Computed values

[PBEsol+DMFT] FeIr7 (Fm-3m, No. 225) (remark: not the ground state): Sommerfeld parameter γ = 30.504 mJ/(mol K²)
[PBEsol+DMFT] C3FeLa3 (Cmcm, No. 63): Sommerfeld parameter γ = 14.308 mJ/(mol K²)
[r²SCAN+D4, harmonic] Si2Te (Cmcm): ratio of the frequencies just above and just below the lowest phonon gap in r2SCAN (1 for a gapless spectrum) = 1, zero-point energy (r2SCAN) = 46.4 meV per atom, phonon entropy at 298 K calculated with r2SCAN = 88.5 J/(mol K)
[r²SCAN+U] O3SrV (P21/m, No. 11): constant-volume heat capacity (Cv, 50 K) = 17.0 J/(mol K), constant-volume heat capacity (Cv, 100 K) = 44.5 J/(mol K), constant-volume heat capacity (Cv, 200 K) = 79.0 J/(mol K), constant-volume heat capacity (Cv, 298 K) = 96.5 J/(mol K), constant-volume heat capacity (Cv, 600 K) = 115.5 J/(mol K), constant-volume heat capacity (Cv, 1000 K) = 121.5 J/(mol K)